Calculated properties

Mg3Ca (P63/mmc); PBEsol; volume of the unit cell: 210.2 Å³; number of formula units Z: 2
Cd$_2$Sn$_2$GeTe$_3$Se$_2$ (R3m); r²SCANh; volume of the unit cell (hexagonal axes): 914.7 Å³; number of atoms in the cell: 30
C15 Laves phase BaPd2 (Fd-3m); PBEsol; volume of the unit cell: 501.9 Å³; number of atoms in the cell: 24; volume per atom: 20.91 Å³
Y$_3$MgAs$_3$Te (I$\bar{4}$3m); r2SCAN; volume of the unit cell (64 atoms): 1614 Å³